Simulation summary

* LaPtZn2Al (Imm2): r²SCAN cell volume per atom 19.6 Å3/atom
* Ag2 Cu1 Ta1 Te4 (P4̄2m, no. 111): r²SCAN E_f -0.30 eV per atom
* Lu1 Mo1 Na2 O8 P1 (Ibca, no. 73), Zr_Lu, at the allowed chemical potentials that minimize its formation energy: r2SCAN with HSE06 band edges (remark: further charges may be stable) formation energy (charge +1, Fermi level at VBM) -3.56 eV, formation energy (charge 0, Fermi level at VBM) 0.28 eV
* Au3 Mn1 Pd12 (P4/mmm, no. 123): r²SCAN worst-axis resistivity scaling figure of merit ρ0 × λ 10.0 ×10⁻¹⁶ Ω m², degree of transport spin polarisation 28 %